Simulation summary

| Crystal | Space group | Case | Theory | Remark | Magnetic moment per atom [Bohr magnetons per atom] | experiment |
|---|---|---|---|---|---|---|
| Li5Ag4 | I4/mmm | - | r2SCAN | - | 0.00 | - |
| Ba2HfNbO5N | P4mm | - | HSE06 | - | 0.00 | - |
| Ni₃In | Pm3̄m | +2% [110] uniaxial strain | r2SCAN | - | 0.24 | - |
| Co6AgRu2Al6 | Fmmm | - | LDA | - | 0.47 | - |
| CaTe | F-43m | - | r2SCAN | - | 0.00 | - |
| CoCuAuNi₂ | P4mm | under biaxial strain of +0.8% in the (001) plane | HISS | - | 0.75 | - |
| NaMnSb | P4/nmm | -1% uniaxial strain along [100] | LDA | - | 0.00 | - |
| Cu₂CdP₈ | P1 | - | r2SCAN+rVV10 | - | 0.00 | - |
| Ti₄NbTe₈ | C2/m | - | r2SCAN+rVV10 | - | 0.23 | - |
| wurtz-kesterite Ag₂FeSiS₄ | - | - | r2SCAN | - | 0.00 | - |
| MnPd₄Al₃ | R3̄m | - | r2SCAN | - | 0.55 | - |
| YUO₄ | P4/mmm | under biaxial strain of +2.4% in the (001) plane | rVV10+U | - | 0.17 | - |
| MnCo2Ge | Fm-3m | +1% biaxial strain in the (111) plane | HSE06 | - | 1.47 | unstrained MnCo2Ge (Fm-3m): saturation moment per atom = 1.27 μB (magnetisation measurement) |
| Fe₃NiSi₄ | R3 | - | r2SCAN | - | 0.27 | - |
| RbPd₃O₆ | C2/m | - | r2SCAN | - | 0.00 | - |
| K2NiF4-type Ba₂ZrO₄ | - | - | HSE06 | - | 0.00 | - |
| MnRu₂Bi | Fm3̄m | at the lattice parameters of MnRu₂Sb | optB86b-vdW+SOC | - | 1.01 | - |
| Zr₂PdPtGa₂ | P6̄m2 | - | r2SCAN | - | 0.00 | - |
| CsMnRuCl₆ | P312 | - | r2SCAN+U+rVV10 | - | 0.44 | - |
| Rb₃Sc₃USe₈ | R3̄m | - | r2SCAN+rVV10 | - | 0.13 | - |
| CoGaS₃ | P321 | - | r2SCAN+rVV10 | - | 0.00 | - |
| Ti₄GaC₂ | Cmcm | - | r2SCAN+rVV10 | - | 0.00 | - |
| SrB2O3(OH)2 | P21/c | - | r2SCAN+rVV10 | - | 0.00 | - |
| VCr₃As₄ | P2/m | - | r2SCAN | - | 0.07 | - |
| Cs₂NiRhS₄ | P2/m | 1/1 SL | SOGGA | - | 0.12 | - |
| MnAuSe₄ | P2/m | 120° spin spiral | LDA | - | 0.00 | - |
| Rb₂MnSiSe₄ | Fddd | - | r2SCAN+rVV10 | - | 0.00 | - |
| AgBeCdInPo₄ | I4̄ | - | r2SCAN | - | 0.00 | - |
| FrRhF₆ | R3̄ | (112̄0) facet, 12.0 Å thin film | PBEsol | - | 0.25 | - |
| BaFeAsO₆ | P312 | - | r2SCAN | not the ground state | 0.33 | - |
| CuMnScSe₃ | P2₁/m | - | r2SCAN | - | 0.00 | - |
| BaCu2GeTe4 | P3121 | - | r2SCAN+rVV10 | - | 0.00 | - |